DFT results

crystal  symmetry  system  method  remark  result
Sn2AlPt2RhY3  Amm2, No. 38  -  r2SCAN  -  resistivity times mean free path along worst axis 33.4 ×10⁻¹⁶ Ω m²
PuCaNaF6  P3, No. 143  -  r2SCAN+U  -  nearest neighbours (Na–F) 2.31 Å; nearest neighbours (Ca–F) 2.36 Å; nearest neighbours (Pu–F) 2.38 Å
V2NbCu7Li2Te12  Cmm2, No. 35  temperature: 600, bands: hse06, carriers: holes, doping: 19  AMSET without the carriers' screening of phonons (r2SCAN's bands fitted to HSE06's, with spin-orbit coupling)  -  Seebeck coefficient with 10¹⁹ holes per cm³ at 600 K by AMSET 387 μV/K; peak power factor with holes at 600 K by AMSET 17.5 μW/(cm K²); peak power factor with holes at 600 K by AMSET along the best axis 26.5 μW/(cm K²); ratio of the best axis's peak power factor with holes at 600 K by AMSET to the worst axis's at that doping 144.4; peak figure of merit with holes at 600 K for an assumed lattice 0.75
Ta11ZrHfBi3O36  P1, No. 1  -  r2SCANh  -  density 8.79 g/cm³
HfNi2ZnSb2  I-42d  -  r2SCAN  -  theoretical band gap 0.00 eV
Sn2Zn4Sr3  C2/m, No. 12  -  r2SCAN  -  interband ε2 (0.5 eV) 12; interband ε2 (0.75 eV) 15; interband ε2 (1 eV) 25; interband ε2 (1.25 eV) 31; interband ε2 (1.5 eV) 28; interband ε2 (2 eV) 15
delafossite RhCuO2  -  -  r2SCAN  -  overpotential of oxygen evolution 0.43 V; free energy of the step from OH to O 1.34 eV; free energy of adsorbed OH 0.40 eV; distance from 1.6 eV of the free energy of the step from OH to O 0.26 eV
Sn3SrSe4  Cmmm, No. 65  -  r2SCAN+rVV10  -  states at the Fermi level per eV per atom of its element (Sr 4d) 0.00; states at the Fermi level per eV per atom of its element (Sn 5s) 0.001; states at the Fermi level per eV per atom of its element (Sn 5p) 0.003; states at the Fermi level per eV per atom of its element (Se 4p) 0.001
Mg2ZnN2  I4/mmm  -  PBEsol  -  net moment 0.00 μB/atom
TiF4  Pnma  F vacancy, site 4c at 0.3 0.25 0.42  r2SCAN+rVV10 with HSE06 band edges  further charges may be stable  zero phonon line (hole capture at charge 0) 5.13 eV; relaxation energy (hole capture at charge 0) 1.10 eV; mean phonon energy (hole capture at charge 0) 79 meV; classical barrier to nonradiative capture (hole capture at charge 0) 3.69 eV; emission peak if radiative (hole capture at charge 0) 4.03 eV; emission width at 300 K (hole capture at charge 0) 0.73 eV
InPdMg2  P4/mmm, No. 123  -  r2SCAN  -  superconducting temperature at other mu star (0.10) 0.00 K; superconducting temperature at other mu star (0.16) 0.00 K
Pd4HfMg3  I4/mmm, No. 139  -  r2SCAN  -  field gradient Vzz (Hf) 0.97 ×10²¹ V/m²; field gradient's asymmetry (Hf) 0.00; quadrupole coupling size (Hf) 79.4 MHz; highest NQR line (Hf) 17.0 MHz; field gradient Vzz (Pd) 3.55 ×10²¹ V/m²; field gradient's asymmetry (Pd) 0.36
MoTlH2Br8  P-1, No. 2  -  r2SCAN+U+rVV10  -  field gradient Vzz (H) 1.59 ×10²¹ V/m²; field gradient's asymmetry (H) 0.03; quadrupole coupling size (H) 0.110 MHz; highest NQR line (H) 0.083 MHz
Hf3C2F  P-3m1  -  HSE12s+SOC  -  density of states within about 0.2 eV of the Fermi level 0.246 states/eV per atom
Li3VO4  Pnma  at 600 K  r2SCAN  -  frequency below which heat is carried (50%) 78 cm-1; frequency below which heat is carried (90%) 199 cm-1
Mo2SeS3  P3m1  -  r2SCAN+rVV10  -  lattice thermal conductivity along a at 300 K by the Boltzmann equation in r2SCAN 82.01 W/(m K); lattice thermal conductivity along b at 300 K by the Boltzmann equation in r2SCAN 82.01 W/(m K); lattice thermal conductivity along c at 300 K by the Boltzmann equation in r2SCAN 1.80 W/(m K); free path beyond which half of the heat is carried at 300 K by the Boltzmann equation in r2SCAN 149.5 nm; mean lattice thermal conductivity with one isotope of each element at 300 K by the Boltzmann equation in r2SCAN 64.17 W/(m K); share of the heat-carrying phonons' scattering that is by four-phonon collisions at 300 K by the Boltzmann equation in r2SCAN 1.8 %
AlZn2O2N  Cmc2_1, No. 36  n-type carriers  r2SCAN+SOC  -  highest power factor over relaxation time (300 K) 2.1 ×10¹⁰ W/(m K² s); highest power factor over relaxation time (600 K) 5.9 ×10¹⁰ W/(m K² s); highest power factor over relaxation time (900 K) 11 ×10¹⁰ W/(m K² s)
KNa2CrO4  I-42m  (100) surface, 5.7 Å film  HSE06  -  surface electron affinity 2.66 eV
Rh5CsS8  C2/m, No. 12  -  r2SCAN  -  mean Bader charge (Cs) 0.83 e; mean Bader charge (Rh) 0.61 e; mean Bader charge (S) -0.48 e
(100)-oriented Mo4TaSi3 surface  I4/mcm, No. 140  -  r2SCAN  -  surface energy 2.47 J/m2
C2H8Co3O10S2  P2_1/c, No. 14  -  r2SCAN+rVV10  -  mean field temperature 138 K; Curie Weiss temperature -102 K; magnon bandwidth 33 meV; fastest magnon speed 4.6 km/s
Zr3HfO8  P-1, No. 2  neutral hafnium vacancy defect (Vac_{Hf}), Hf-rich regime  r2SCAN  -  change of net moment 0.0 μB
InHSe  P-1  -  r2SCAN+D3(BJ)  -  volume 24.5 Å³/atom
BaCuCO3F2  P6_3/m, No. 176  -  r2SCAN  -  energy above hull 8 meV/atom; cohesive energy 5.29 eV/atom; density 5.01 g/cm³